{"formula": "ThGa₃Br₇", "sg": "Cm, monoclinic", "xc": "r2SCAN+rVV10", "volume of the conventional unit cell (Z = 2) [Å³]": 748.0, "volume per atom [Å³]": 34.00}
{"formula": "Mg₃CdO₄", "sg": "Pm, monoclinic", "xc": "DFT-PBEsol", "unit cell volume [Å³]": 103.2, "number of formula units Z": 1}
{"formula": "FeCoBaF₇", "sg": "C2, monoclinic", "xc": "PBE+U", "cell volume (40 atoms) [Å³]": 554.8, "volume per atom [Å³]": 13.87}
{"formula": "rubidium-intercalated graphite (RbC₈)", "xc": "r2SCAN+rVV10", "volume of the unit cell [Å³]": 948.2, "number of formula units Z": 8}